Calculations on Sc3Mg3Pd2Pt in P-62m with r2SCAN yield a Mg NQCC (absolute value) of 3.53 MHz, a position of the highest-frequency peak in the magnesium NQR spectrum of 1.05 MHz, a principal component of the electric field gradient at the palladium site of 1.47 ×10²¹ V/m², a η of the EFG at Pd of 0.00, a Pd NQCC (absolute value) of 23.4 MHz and a position of the highest-frequency peak in the palladium NQR spectrum of 7.03 MHz.
With optB88-vdW, we obtain for Sr₂Ca₂Cd₂P₂BiSb in Cm, monoclinic a harmonic mean of the directional hole effective masses of 0.244 mₑ.
With r2SCAN, we obtain for CrSi₄P₄ in P1, triclinic a stiffness coefficient c45 of 11.2 GPa, a stiffness coefficient c46 of -12.9 GPa and a stiffness coefficient c56 of -3.8 GPa.
With HSE06, we obtain for CdHfO3 in R-3 a calculated energy band gap of 4.62 eV.
With HSE06, we obtain for BiInTe₂ in R-3m, rhombohedral a magnetic moment of 0.00 μB/atom.
With HSE06 + SOC, we obtain for conduction-band electrons in Ag₃TaTe₄ in P-43m, cubic a Seebeck coefficient (1e+18 cm⁻³ doping, 900 K) of -737 uV/K, a Seebeck coefficient (1e+19 cm⁻³ doping, 900 K) of -539 uV/K, a Seebeck coefficient (1e+20 cm⁻³ doping, 900 K) of -341 uV/K and a Seebeck coefficient (1e+21 cm⁻³ doping, 900 K) of -148 uV/K.
With r2SCAN, we obtain for BaCuMg₂Se₄ in Cmcm, orthorhombic (remark: metallic, and in good metals electrons carry most of the heat) a K/μ of 2.73, a longitudinal sound velocity vL of 4.00 km s⁻¹, a transverse wave speed cT of 1.99 km s⁻¹, a mean sound velocity vm of 2.23 km s⁻¹, a Debye temperature of 231 K and an amorphous limit of the lattice thermal conductivity of 0.54 W/m·K.
Calculations on GeSi₄C₄Sn in I-4, tetragonal with PBEsol yield an elastic constant C33 of 280.9 GPa, an elastic constant C44 of 158.5 GPa, a νH of 0.199, a Vickers hardness (empirical model) of 18.48 GPa, a longitudinal sound velocity vl (polycrystalline) of 8.534 km s⁻¹ and a transverse acoustic velocity vT in polycrystalline form of 5.234 km s⁻¹.
Calculations on Ca₂Rh₂Zn in Immm, orthorhombic with BLYP yield an average volume per atom of 21.1 Å³ per atom.
With r2SCAN, we obtain for Mg₅AgAu₂ in Pbam, orthorhombic an Ag 4d partial density of states at the Fermi level per eV per Ag atom of 0.023 and an Au 5d partial density of states at the Fermi level per eV per Au atom of 0.038.
Calculations on ordered Hf₀.₅Zr₀.₅Nb in Cmm2, orthorhombic with r2SCAN yield a calculated energy band gap of 0.00 eV.
Calculations on InAl₄SbAs₄ in R3m, rhombohedral with PBEsol yield a wavenumber of the lowest-lying optical phonon at the Brillouin zone centre (negative if imaginary) of 36.54 cm^-1.
With r2SCAN, we obtain for LaAgAl₄Ge₂ in R-3m, rhombohedral an ε1 at 633 nm of 13 and an Im(ε) at 633 nm of 23.
Calculations on an As-on-Se substitution (As_Se) in Cu₂TiSe₃ in C2/m, monoclinic (Wyckoff site 4i, x = 0.24, y = 0, z = 0.21) with r²SCAN with HSE06 band edges yield an ε(−1/0) − Ev of 0.05 eV and an Ec − ε(−1/0) of 0.79 eV.
With r²SCAN+U, we obtain for Cr₂(OH)₃Cl₃ in Fdd2, orthorhombic (remark: not an altermagnet, but too close in energy to one to be ranked) a current spin polarization along the optimal direction of 0.00 %, a maximum altermagnetic spin splitting of 0.00 eV and an average altermagnetic spin splitting of 0.000 eV.
Calculations on Nb₆Mo₅Cu in Immm, orthorhombic with r2SCAN yield a Nb 4d partial density of states at the Fermi level per eV per Nb atom of 0.62, a Mo 4d partial density of states at the Fermi level per eV per Mo atom of 0.56 and a Cu 3d partial density of states at the Fermi level per eV per Cu atom of 0.30.
Calculations on CaMg2VF8 in Cmmm with r²SCAN+U yield an average electron effective mass of 0.56 mₑ.
With r²SCAN+rVV10, we obtain for MgSe in I4/m an electron effective mass for density of states calculations of 0.27 mₑ, an effective density of states in the conduction band at 300 K of 3.5e+18 cm⁻³, a ΔE to next CB of 1.66 eV, a hole eff. mass of 1.6 mₑ, a mdh* of 2.4 mₑ and an effective DOS Nv (T = 300 K) of 9.2e+19 cm⁻³.
With r2SCAN, we obtain for TlAg₆O₈(NO₃) in Fmm2, orthorhombic a 2p orbital population per N atom (occupied states) of 1.8, an occupied N 2p band centre relative to EF of -9.56 eV, a 2p orbital population per O atom (occupied states) of 4.8 and an occupied O 2p band centre relative to EF of -4.01 eV.
Calculations on KScCrCl6 in C2/c with r²SCAN+U+rVV10 yield an E above hull of 14 meV per atom and a D_calc of 2.36 g cm⁻³.
With r2SCAN, we obtain for Sr₂ZnSi₂ in C2/m, monoclinic a stiffness coefficient c44 of 44.9 GPa, a stiffness coefficient c55 of 39.1 GPa, a stiffness coefficient c66 of 31.0 GPa, a stiffness coefficient c15 of -5.7 GPa, a stiffness coefficient c25 of 1.9 GPa and a stiffness coefficient c35 of -17.6 GPa.
Calculations on ordered GaAs₀.₂₅P₀.₇₅ in P-43m, cubic with r²SCAN + SOC yield an undoped Seebeck coefficient α at 900 K (scattering rate ∝ DOS) of -408 uV/K.
Calculations on hole transport in MgCdSeS in P3m1, trigonal with HSE06 + SOC yield a maximum PF/τ at 600 K with a Seebeck coefficient of at least 100 μV/K in magnitude of 14 ×10¹⁰ W/(m K² s).
With r²SCAN+U, we obtain for Tl2CuCo3F12 in P1 a distance between the nearest cobalt and fluorine atoms of 1.84 angstrom, a distance between the nearest copper and fluorine atoms of 1.88 angstrom and a distance between the nearest thallium and fluorine atoms of 2.75 angstrom.